DFT-r2SCAN run on LaMgIr (Pnma) finished: cell volume per atom = 22.4 Å³ per atom
r²SCAN+D3(BJ) run on Hf2TaSe4Te2 (P3m1) (remark: without LO-TO splitting) finished: highest phonon wavenumber at q = 0 (without LO–TO splitting) = 233 cm^-1
HSE12 run on Ga2Te5 (I4/m), ε = +2.25% along [100], all other strain components zero (remark: without LO-TO splitting) finished: highest phonon wavenumber at q = 0 (without LO–TO splitting) = 240 cm^-1
DFT-r2SCAN run on Ti2VPtC (P4/mmm) finished: Ti 3d electron count per atom (filled states) = 2.8, DOS-weighted average of E − EF over occupied Ti 3d states = -2.22 eV, V 3d electron count per atom (filled states) = 3.8, DOS-weighted average of E − EF over occupied V 3d states = -1.86 eV, Pt 5d electron count per atom (filled states) = 8.9, DOS-weighted average of E − EF over occupied Pt 5d states = -3.41 eV